Simulation summary

compound; symmetry; method; result
Ba2TaNbO6; Fm-3m; r²SCAN; "cell volume 550.8 Å³; number of atoms in the cell 40"
Cs2AuBr; Fm-3m; HSEsol; "cell volume 614.4 Å³; number of atoms in the cell 16"
Rb2AsS3; C2/m; r²SCAN; "cell volume 829.4 Å³; number of formula units Z 4"
W3Mo; Cmmm; r²SCAN; "cell volume 127.3 Å³; number of atoms in the cell 8; volume per atom 15.91 Å³"
PdAgO2; P2/m; r2SCAN-L; cell volume (8 atoms) 107.4 Å³
MoSi2-type Au2Al; -; r2SCAN+D3(BJ)-ATM; "cell volume 97.44 Å³; number of atoms in the cell 6"
CsBiF6; R-3; GGA-PBE; "cell volume (hexagonal axes) 512.4 Å³; number of atoms in the cell 24; volume per atom 21.35 Å³"
TaCrC; P4/mmm; r²SCAN; cell volume (Z = 4) 141.1 Å³